Calculated properties

We ran PET-OMAD-S+D3(BJ) (machine-learned potential) on Ga5AsSb4 in Imm2 and found that its volume of the conventional unit cell (20 atoms) is 526.0 Å³ and its volume per atom is 26.30 Å³.

We ran DFT (PBE) on trigonal Mo2Au intermetallic in P-3m1, no. 164 and found that its volume of the conventional unit cell is 99.17 Å³ and its number of atoms in the cell is 6.

We ran DFT-LDA on trigonal HgPbSSe in P3m1, no. 156 and found that its volume of the conventional unit cell is 125.7 Å³ and its number of atoms in the cell is 4.

We ran r2SCAN+rVV10 on monoclinic TiSn2Se6 (titanium tin selenide) in C2/m, no. 12 and found that its volume of the conventional unit cell is 454.0 Å³ and its number of formula units Z is 2.

We ran r2SCAN meta-GGA on BaMgGa in Pnma and found that its volume of the conventional unit cell is 357.6 Å³ and its number of formula units Z is 4.

We ran vdW-DF2 on rhombohedral Zn3As2 (zinc arsenide) in R-3c, no. 167 and found that its volume of the conventional unit cell (hexagonal axes, Z = 6) is 648.9 Å³ and its volume per atom is 21.63 Å³.

We ran r2SCAN meta-GGA on tetragonal Rb2MgSiO4 in I-42m, no. 121 and found that its volume of the conventional unit cell is 253.6 Å³ and its number of atoms in the cell is 16.

When K3V5S10 in P1 is calculated with r2SCAN meta-GGA, the volume of the conventional unit cell is 390.8 Å³ and the number of formula units Z is 1.

We ran r2SCAN meta-GGA on monoclinic Cu3MgS8 (copper magnesium sulfide) in C2/m, no. 12 and found that its volume of the conventional unit cell (Z = 2) is 411.4 Å³.

We ran PET-MAD-S 1.6+D3(BJ) (machine-learned potential) on trigonal Ga2AlAs3 (gallium aluminum arsenide) in P3m1, no. 156 and found that its volume of the conventional unit cell is 134.9 Å³ and its number of atoms in the cell is 6.

We ran r2SCAN meta-GGA on rock-salt CaTe in Fm-3m, no. 225 and found that its volume of the conventional unit cell (8 atoms) is 260.3 Å³.

When Rb4Ge(P2S6)2 in C2/c is calculated with DFT (PBE), the volume of the conventional unit cell is 2581 Å³ and the number of formula units Z is 4.

We ran HSE06 hybrid DFT on tetragonal Pb3GeSe4 in P4/mmm, no. 123 and found that its volume of the conventional unit cell (Z = 1) is 222.3 Å³.

When hexagonal NaAlAsH in P63mc, no. 186 is calculated with PBEsol+D3(BJ)-ATM, the volume of the conventional unit cell is 140.5 Å³ and the number of formula units Z is 2.

We ran r2SCAN meta-GGA on Ag6CuS4 in C2 and found that its volume of the conventional unit cell (Z = 2) is 412.3 Å³.

We ran PET-OMAD-S (machine-learned potential) on alpha-quartz GeO2 in P3221 and found that its volume of the conventional unit cell is 122.4 Å³, its number of formula units Z is 3 and its volume per atom is 13.61 Å³.

We ran DFT-LDA on B2 MgLa in Pm-3m and found that its volume of the conventional unit cell (Z = 1) is 57.46 Å³.

We ran PET-MAD-S 1.6+D3(BJ) (machine-learned potential) on Cs2MgCdBr6 in P-3m1 and found that its volume of the conventional unit cell is 329.1 Å³ and its number of atoms in the cell is 10.

When monoclinic K4Ti2Ta2O11 (potassium titanium tantalum oxide) in Cm, no. 8 is calculated with r2SCAN+U, the volume of the conventional unit cell is 549.5 Å³ and the number of formula units Z is 2.

When cubic Rb2LiAlF6 (rubidium lithium aluminum fluoride) in Fm-3m, no. 225 is calculated with r2SCAN meta-GGA, the volume of the conventional unit cell is 526.4 Å³, the number of atoms in the cell is 40 and the volume per atom is 13.16 Å³.

When Tc2N3F3 in C2 is calculated with rev-vdW-DF2, the volume of the conventional unit cell (16 atoms) is 199.4 Å³ and the volume per atom is 12.46 Å³.

When tetragonal Ba2PdF6 (barium palladium fluoride) in I4/mmm, no. 139 is calculated with r2SCAN meta-GGA, the volume of the conventional unit cell is 283.4 Å³ and the number of atoms in the cell is 18.

When monoclinic Ru4Co2CuNiAl4 in C2/m, no. 12 is calculated with SevenNet-l3i5 (machine-learned potential), the volume of the conventional unit cell (24 atoms) is 305.3 Å³.

When orthorhombic K4Na4O2I3Cl in Amm2, no. 38 is calculated with r2SCAN meta-GGA, the volume of the conventional unit cell is 833.8 Å³ and the number of formula units Z is 2.